Computed values

* Mg5SSeTe3 (space group R3m), +1.6% uniaxial strain along [0001], other dimensions held: HSE06 computed band gap 2.42 eV
* MnBa4N4 (space group P-1): r²SCAN energy above hull 95 meV/atom, cohesive energy 4.11 eV/atom, density 5.39 g/cm³
* Ag2VO6P (space group C2/m), n-type carriers: HSE06+SOC Seebeck coefficient at 900 K (doping 1e+18 per cm³) -812 μV/K, Seebeck coefficient at 900 K (doping 1e+19 per cm³) -613 μV/K, Seebeck coefficient at 900 K (doping 1e+20 per cm³) -414 μV/K, Seebeck coefficient at 900 K (doping 1e+21 per cm³) -212 μV/K
* Ba3MgNb2O9 (11-20) covered by LuRh2 (110): r²SCAN+rVV10 with HSE06 band edges (remark: this method failed a lab check: a barrier's change between two metals on one substrate) electron barrier 0.53 eV, hole barrier 3.72 eV
* BAl4Sb5 (space group I-4): r²SCAN density 4.495 g/cm³, mean distance to the nearest neighbour 2.486 Å, lattice constant a 9.456 Å, lattice constant c 6.011 Å, mean distance from the B site to its 4 nearest neighbours 2.321 Å
* ordered Sn0.2Si0.8 (space group Imm2): HSE06 computed band gap 0.81 eV
* NpPaO6 (space group I4/mmm): r²SCAN hole mass (in the ab plane) 1.7 m_e, hole mass (along c) 0.43 m_e
* ordered In0.5Al0.5N (space group P3m1): GW (G₀W₀@HSE06) computed smallest direct gap 2.546 eV [lab value: In0.5Al0.5N (alloy, wurtzite, P63mc): optical gap 2.56 eV (film, sputtered on sapphire, degenerate n-type 10^20-10^21 cm-3, Burstein-Moss shifted)]
* WBiBaNaO6 (space group F-43m): GGA-PBEsol formation energy -2.12 eV per atom
* wurtzite-derived CdGeN2, at 600 K: r²SCAN lattice thermal conductivity 11 W/(m K), isotopically pure lattice thermal conductivity 11 W/(m K), lattice thermal conductivity in 100 nm grains 4.6 W/(m K), lattice thermal diffusivity 3.9 mm²/s, isochoric heat capacity 2.88 MJ/(m³ K), heat capacity weighted anharmonic linewidth percent of frequency 1.7
* PdCu3 (space group I4/mmm), (100) surface, 5.5 Å film: r²SCAN+SOC (remark: doubtful: it includes the strain energy of another functional's geometry) surface energy 1.73 J/m²
* ordered SrIn0.75Ga0.25 (space group Pmm2): r²SCAN interband ε2 (3 eV) 6.2, interband ε2 (5 eV) 4.6
* MoZnCa2O6 (space group P21/c), free holes: HSE06+SOC Seebeck coefficient at 300 K (doping 1e+18 per cm³) 745 μV/K, Seebeck coefficient at 300 K (doping 1e+19 per cm³) 548 μV/K, Seebeck coefficient at 300 K (doping 1e+20 per cm³) 360 μV/K, Seebeck coefficient at 300 K (doping 1e+21 per cm³) 197 μV/K
* VTi2O5 (10-1) surface (space group C2/c): r²SCAN surface ionization energy 4.53 eV
* YAgGa3 (space group I-4m2): r²SCAN electrons per atom (filled shells, Ga 4p) 2.4, band centre from the Fermi level (filled shells, Ga 4p) -3.59 eV
* Zr3Sr2O8 (space group C2/m): r²SCAN+D3(BJ)-ATM mean electron effective mass 1.28 electron masses
* Sc2ZnSe4 spinel: perturbation theory (r²SCAN) electronic permittivity, as AMSET was given it 8.1
* K2HfTeO6 (space group Fm-3m), neutral Hf vacancy, 40-atom cell: GGA-PBEsol (remark: doubtful: the moment doesn't fit the electron count, so bands are partly filled on this k-mesh) net spin moment of the cell 2.667 μB, largest spin moment on one atom 0.258 μB
* Rh2O3(II)-type In2O3: r²SCAN mean phonon frequency (In) 172 cm-1, mean phonon frequency (O) 426 cm-1
* SnMn2MgO6 (space group R3): r²SCAN+U effective density of valence states at 300 K 9.3e+19 per cm³, distance to the next valence band of its spin 0.21 eV, distance to the valence top of the other spin 2.00 eV
* Zn2Ag2TeO6 (space group C2/m): r²SCAN highest phonon frequency 691 cm-1, highest longitudinal phonon frequency at gamma 691 cm-1, mean phonon frequency 317 cm-1, Debye temperature of the mean phonon frequency 609 K, widest phonon gap 0 cm-1, zero point energy 59.0 meV/atom
* Ca2Sb2O2Se3 (space group C2/m): HSE06+SOC undoped Seebeck coefficient (900 K) -12 μV/K
* RuHfCa2O6 (space group P21/c): r²SCAN quadrupole coupling size (Hf) 398 MHz, highest NQR line (Hf) 78.2 MHz, field gradient Vzz (Ru) 17.6 ×10²¹ V/m², field gradient's asymmetry (Ru) 0.31, quadrupole coupling size (Ru) 195 MHz, highest NQR line (Ru) 57.5 MHz
* TiGeRuO6 (space group Pc): r²SCAN largest atomic moment 1.03 μB